Calculated properties

r²SCAN, of the electrons alone predicts that BaBeB2O5 (C2) has a birefringence of 0.101 and a refr. index of 1.684.